Computed values

## CrSe2 (P-3m1), double counting: fixed, kelvin: 600
r²SCAN+DMFT at 600 K with a fixed double counting results
DMFT magnetic-ion character of the band-edge states (lesser of the two edge values, 0 if there is no gap or a broad band defines it): 0.00 %

## Fe8Ge (I4/mmm, tetragonal)
PBEsol+DMFT at 600 K with a fixed double counting results
DMFT magnetic-ion character of the band-edge states (lesser of the two edge values, 0 if there is no gap or a broad band defines it): 0.00 %
DMFT lasting moment m averaged over the Fe sites: 1.69 Bohr magnetons

## MnTiN (P4/mmm, tetragonal), double counting: fixed, bands: r2scan, kelvin: 600
r²SCAN+DMFT at 600 K with a fixed double counting results
DMFT magnetic-ion character of the band-edge states (lesser of the two edge values, 0 if there is no gap or a broad band defines it): 0.00 %

## Mn2TiAl (Fm-3m), double counting: fixed, bands: pbesol, kelvin: 600
PBEsol+DMFT at 600 K with a fixed double counting results
DMFT magnetic-ion character of the band-edge states (lesser of the two edge values, 0 if there is no gap or a broad band defines it): 0.00 %

## Ti10Ga3Sb3 (Fmm2), double counting: fixed, bands: r2scan, kelvin: 600
r²SCAN+DMFT at 600 K with a fixed double counting results
DMFT magnetic-ion character of the band-edge states (lesser of the two edge values, 0 if there is no gap or a broad band defines it): 0.00 %

## Co3Cu5 (P4/mmm, tetragonal)
PBEsol+DMFT at 600 K with a fixed double counting results
DMFT magnetic-ion character of the band-edge states (lesser of the two edge values, 0 if there is no gap or a broad band defines it): 0.00 %

## CoSn (P213, cubic)
r²SCAN+DMFT at 600 K with a fixed double counting results
DMFT magnetic-ion character of the band-edge states (lesser of the two edge values, 0 if there is no gap or a broad band defines it): 0.00 %

## Ti3Se4 (P63/m), double counting: fixed, bands: r2scan, kelvin: 600
r²SCAN+DMFT at 600 K with a fixed double counting results
DMFT magnetic-ion character of the band-edge states (lesser of the two edge values, 0 if there is no gap or a broad band defines it): 0.00 %

## Fe2TiAl (Fm-3m, cubic), double counting: fixed, bands: r2scan, kelvin: 600
r²SCAN+DMFT at 600 K with a fixed double counting results
DMFT magnetic-ion character of the band-edge states (lesser of the two edge values, 0 if there is no gap or a broad band defines it): 0.00 %

## V2Cr2C3 (Cmcm, orthorhombic), double counting: fixed, bands: pbesol, kelvin: 600
PBEsol+DMFT at 600 K with a fixed double counting results
DMFT magnetic-ion character of the band-edge states (lesser of the two edge values, 0 if there is no gap or a broad band defines it): 0.00 %

## MnPd4 (I4/m, tetragonal), double counting: fixed, kelvin: 600
r²SCAN+DMFT at 600 K with a fixed double counting results
DMFT magnetic-ion character of the band-edge states (lesser of the two edge values, 0 if there is no gap or a broad band defines it): 0.00 %

## Co11Ni2Pd3 (Pm-3m, cubic), double counting: fixed, bands: pbesol, kelvin: 600
PBEsol+DMFT at 600 K with a fixed double counting results
DMFT magnetic-ion character of the band-edge states (lesser of the two edge values, 0 if there is no gap or a broad band defines it): 0.00 %
DMFT lasting moment m averaged over the Co sites: 1.52 Bohr magnetons

## Ti4CrC4 (I4/m, tetragonal)
PBEsol+DMFT at 600 K with a fixed double counting results
DMFT magnetic-ion character of the band-edge states (lesser of the two edge values, 0 if there is no gap or a broad band defines it): 0.00 %

## NbFeSi (Pnma, orthorhombic), double counting: fixed, bands: pbesol, kelvin: 600
PBEsol+DMFT at 600 K with a fixed double counting results
DMFT magnetic-ion character of the band-edge states (lesser of the two edge values, 0 if there is no gap or a broad band defines it): 0.00 %

## Hf6Nb2Mn11 (R-3m, rhombohedral)
r²SCAN+DMFT at 600 K with a fixed double counting results
DMFT magnetic-ion character of the band-edge states (lesser of the two edge values, 0 if there is no gap or a broad band defines it): 0.00 %

## Sr4Nb5O15 (C2/m, monoclinic)
r²SCAN+DMFT at 600 K results
DMFT magnetic-ion character of the band-edge states (lesser of the two edge values, 0 if there is no gap or a broad band defines it): 0.00 %

## Nb6Mn6BeGe5 (P-62m, hexagonal), double counting: fixed, bands: r2scan, kelvin: 600
r²SCAN+DMFT at 600 K with a fixed double counting results
DMFT magnetic-ion character of the band-edge states (lesser of the two edge values, 0 if there is no gap or a broad band defines it): 0.00 %

## Mg2HfVN4 (I-4m2), double counting: fixed, bands: pbesol, kelvin: 600
PBEsol+DMFT at 600 K with a fixed double counting results
DMFT magnetic-ion character of the band-edge states (lesser of the two edge values, 0 if there is no gap or a broad band defines it): 0.00 %

## La3Mn4Sn4 (Immm, orthorhombic), u: 5.0, double counting: fixed, bands: pbesol, kelvin: 600
PBEsol+DMFT at 600 K with U = 5 eV and a fixed double counting results
DMFT magnetic-ion character of the band-edge states (lesser of the two edge values, 0 if there is no gap or a broad band defines it): 0.00 %

## ZnCo3N4 (P-43m), double counting: following, bands: pbesol, kelvin: 600
PBEsol+DMFT at 600 K results
DMFT magnetic-ion character of the band-edge states (lesser of the two edge values, 0 if there is no gap or a broad band defines it): 0.00 %

## CsCrV2O7 (P2/c, monoclinic)
r²SCAN+DMFT at 600 K results
DMFT magnetic-ion character of the band-edge states (lesser of the two edge values, 0 if there is no gap or a broad band defines it): 4 %

## FeRu4Al3 (P4/mmm, tetragonal), double counting: fixed, kelvin: 600
r²SCAN+DMFT at 600 K with a fixed double counting results
DMFT magnetic-ion character of the band-edge states (lesser of the two edge values, 0 if there is no gap or a broad band defines it): 0.00 %

## MnFeAl (P63/mmc, hexagonal), j: 0.52, double counting: fixed, bands: r2scan, kelvin: 600
r²SCAN+DMFT at 600 K with J = 0.52 eV and a fixed double counting results
DMFT magnetic-ion character of the band-edge states (lesser of the two edge values, 0 if there is no gap or a broad band defines it): 0.00 %

## Ti3Mn2Si3 (P63/mcm, hexagonal), double counting: fixed, bands: pbesol, kelvin: 600
PBEsol+DMFT at 600 K with a fixed double counting results
DMFT magnetic-ion character of the band-edge states (lesser of the two edge values, 0 if there is no gap or a broad band defines it): 0.00 %